Simulation summary

compound  symmetry  functional  result
monoclinic YScPd2Bi2  Pm, monoclinic  r2SCAN  electron occupation of the 4d subshell per yttrium atom 2.0; occupied Y 4d band center relative to the valence band maximum -2.90 eV; electron occupation of the 3d subshell per scandium atom 1.7; occupied Sc 3d band center relative to the valence band maximum -2.43 eV; electron occupation of the 4d subshell per palladium atom 9.3; occupied Pd 4d band center relative to the valence band maximum -3.91 eV
cubic LuPu2O4  Fd-3m, cubic  r²SCAN+U  electron occupation of the 5f subshell per plutonium atom 5.4; Pu 5f-band center vs. E_F (occupied states) -1.29 eV; electron occupation of the 2p subshell per oxygen atom 4.8; O 2p-band center vs. E_F (occupied states) -5.24 eV
ScZnInGa  Pmmm  r2SCAN  electron occupation of the 3d subshell per scandium atom 2.2; Sc 3d-band center vs. E_F (occupied states) -1.78 eV; electron occupation of the 3d subshell per zinc atom 10; Zn 3d-band center vs. E_F (occupied states) -7.54 eV; electron occupation of the 5s subshell per indium atom 1.2; In 5s-band center vs. E_F (occupied states) -5.99 eV
hexagonal ZrRhIn  P-62m, hexagonal  r2SCAN  electron occupation of the 4d subshell per zirconium atom 2.9; Zr 4d-band center vs. E_F (occupied states) -2.18 eV; electron occupation of the 4d subshell per rhodium atom 8.3; Rh 4d-band center vs. E_F (occupied states) -2.59 eV; electron occupation of the 5s subshell per indium atom 1.1; In 5s-band center vs. E_F (occupied states) -6.24 eV
tetragonal MgZnSe2  I-42d, tetragonal  r²SCAN+rVV10  electron occupation of the 3d subshell per zinc atom 10; occupied Zn 3d band center relative to the valence band maximum -5.97 eV; electron occupation of the 4p subshell per selenium atom 5.3; occupied Se 4p band center relative to the valence band maximum -1.89 eV
tetragonal VNi15Sn4  P4/mmm, tetragonal  r2SCAN  electron occupation of the 5p subshell per tin atom 3.0; Sn 5p-band center vs. E_F (occupied states) -4.71 eV
LaYAu2  Amm2  r2SCAN  electron occupation of the 5d subshell per gold atom 9.5; Au 5d-band center vs. E_F (occupied states) -5.09 eV
Bi3O2(AsO4)2  P-1  r2SCAN  electron occupation of the 6s subshell per bismuth atom 1.8; occupied Bi 6s band center relative to the valence band maximum -7.82 eV; electron occupation of the 6p subshell per bismuth atom 1.2; occupied Bi 6p band center relative to the valence band maximum -3.58 eV; electron occupation of the 4s subshell per arsenic atom 0.5; occupied As 4s band center relative to the valence band maximum -8.45 eV
monoclinic YPt3Si2  C2/m, monoclinic  r2SCAN  electron occupation of the 4d subshell per yttrium atom 2.1; Y 4d-band center vs. E_F (occupied states) -3.26 eV; electron occupation of the 5d subshell per platinum atom 9.0; Pt 5d-band center vs. E_F (occupied states) -4.29 eV; electron occupation of the 3p subshell per silicon atom 2.9; Si 3p-band center vs. E_F (occupied states) -4.58 eV
orthorhombic Sc2SnAs  Cmcm, orthorhombic  r2SCAN  electron occupation of the 3d subshell per scandium atom 1.8; Sc 3d-band center vs. E_F (occupied states) -2.03 eV; electron occupation of the 5s subshell per tin atom 1.4; Sn 5s-band center vs. E_F (occupied states) -7.72 eV; electron occupation of the 5p subshell per tin atom 3.1; Sn 5p-band center vs. E_F (occupied states) -2.63 eV
tetragonal Nb2Pt9Cu  P4/mmm, tetragonal  r2SCAN  electron occupation of the 4d subshell per niobium atom 4.0; Nb 4d-band center vs. E_F (occupied states) -4.02 eV; electron occupation of the 5d subshell per platinum atom 8.9; Pt 5d-band center vs. E_F (occupied states) -3.84 eV; electron occupation of the 3d subshell per copper atom 9.8; Cu 3d-band center vs. E_F (occupied states) -1.93 eV
rhombohedral Rb2Pb(SeO4)2  R-3m, rhombohedral  r2SCAN  electron occupation of the 4p subshell per rubidium atom 6.0; occupied Rb 4p band center relative to the valence band maximum -8.31 eV; electron occupation of the 6s subshell per lead atom 1.9; occupied Pb 6s band center relative to the valence band maximum -5.12 eV; electron occupation of the 6p subshell per lead atom 0.8; occupied Pb 6p band center relative to the valence band maximum -2.89 eV
trigonal LaMgZn2Ge2  P-3m1, trigonal  r2SCAN  electron occupation of the 4s subshell per germanium atom 1.6; Ge 4s-band center vs. E_F (occupied states) -8.92 eV; electron occupation of the 4p subshell per germanium atom 3.7; Ge 4p-band center vs. E_F (occupied states) -3.08 eV
tetragonal VCo8  I4/mmm, tetragonal  r2SCAN  electron occupation of the 3d subshell per vanadium atom 3.9; V 3d-band center vs. E_F (occupied states) -2.80 eV; electron occupation of the 3d subshell per cobalt atom 7.8; Co 3d-band center vs. E_F (occupied states) -2.94 eV
monoclinic Tl4BiCl7  C2/m, monoclinic  r²SCAN+rVV10  electron occupation of the 3p subshell per chlorine atom 5.4; occupied Cl 3p band center relative to the valence band maximum -2.03 eV
triclinic Na2HPO4·H2O  P-1, triclinic  r2SCAN  electron occupation of the 1s subshell per hydrogen atom 0.4; occupied H 1s band center relative to the valence band maximum -6.68 eV; electron occupation of the 3p subshell per phosphorus atom 1.1; occupied P 3p band center relative to the valence band maximum -4.53 eV; electron occupation of the 2p subshell per oxygen atom 5.1; occupied O 2p band center relative to the valence band maximum -2.51 eV